Calculated properties

Within PBEsol, AlInSb2 [P63mc, hexagonal] is found to have a conventional cell volume of 233.8 Å³ and a number of formula units Z of 2.

Within PBEsol, Cd5SnS5Te [P3m1] is found to have a conventional cell volume (12 atoms) of 262.8 Å³.

CuAu-type GaInAs2 was studied in PBE, where its conventional cell volume equals 106.5 Å³, its number of formula units Z equals 1 and its volume per atom equals 26.62 Å³.

CdHgTe2 [P3m1] was studied in PET-OMAD-S (machine-learned potential), where its conventional cell volume equals 137.7 Å³ and its number of formula units Z equals 1.

Au7Y3Si4 [Immm, orthorhombic] was studied in r²SCAN, where its conventional cell volume (Z = 2) equals 521.1 Å³.

Within PBEsol, Cs3H2F [Immm, orthorhombic] is found to have a conventional cell volume (Z = 2) of 345.9 Å³.

Within PBE, GeBi2SeTe3 [Imm2, orthorhombic] is found to have a conventional cell volume of 473.6 Å³ and a number of atoms in the cell of 14.

Within PBEsol, Sc2GeTe4 [Fd-3m] is found to have a conventional cell volume (Z = 8) of 1741 Å³ and a volume per atom of 31.10 Å³.

Within PBE, Ti2YKO6 [P4/mmm, tetragonal] is found to have a conventional cell volume (Z = 1) of 118.2 Å³ and a volume per atom of 11.82 Å³.

Within r²SCAN, Cu3CaGe4O12 [Im-3, cubic] is found to have a conventional cell volume of 376.1 Å³ and a number of atoms in the cell of 40.

Within PBEsol, CoP [P63/mmc] is found to have a conventional cell volume of 46.50 Å³, a number of atoms in the cell of 4 and a volume per atom of 11.62 Å³.

Cs2P2SO5 [Imm2, orthorhombic] was studied in PET-OMat-S (machine-learned potential), where its conventional cell volume equals 509.3 Å³ and its number of formula units Z equals 2.

Zn2TlRbSb2 [P-3m1, trigonal] was studied in r²SCAN, where its conventional cell volume (Z = 1) equals 188.2 Å³.

Within HISS, InRh2Gd [I4/mmm, tetragonal] is found to have a conventional cell volume of 144.9 Å³ and a number of formula units Z of 2.

Within HSE06, α-potassium tetrahydroborate [F-43m, cubic] is found to have a conventional cell volume of 296.6 Å³ and a number of formula units Z of 4.

Within SevenNet-0 (machine-learned potential), Ti2V3Mo [R-3m] (remark: doubtful: it relaxed to a cell whose proportions differ from the given one's by over 8%) is found to have a conventional cell volume (hexagonal axes, Z = 3) of 277.0 Å³.

Within LDA, ScInW2N6 [Pm] is found to have a conventional cell volume of 137.5 Å³, a number of atoms in the cell of 10 and a volume per atom of 13.75 Å³.

Within rVV10, GeIn3SbSe7 [P3m1, trigonal] is found to have a conventional cell volume (Z = 1) of 317.5 Å³.

Within PBEsol, SnGe2STe2 [Cm, monoclinic] is found to have a conventional cell volume of 305.4 Å³ and a number of formula units Z of 2.

Within PET-OMat-S (machine-learned potential), LiKS2 [P3m1, trigonal] is found to have a conventional cell volume of 197.7 Å³ and a number of formula units Z of 2.

Within PBEsol, La2Y2BiSb [Imma] is found to have a conventional cell volume (24 atoms) of 737.4 Å³.

LiGa2Ge [P4/mmm] was studied in PBEsol, where its conventional cell volume equals 65.52 Å³, its number of formula units Z equals 1 and its volume per atom equals 16.38 Å³.

Within PBEsol, TiSiC2 [P3m1, trigonal] is found to have a conventional cell volume of 45.89 Å³ and a number of atoms in the cell of 4.

Within r²SCAN, Zn2Ir4FeGe [P4/mmm, tetragonal] is found to have a conventional cell volume (Z = 1) of 108.6 Å³ and a volume per atom of 13.58 Å³.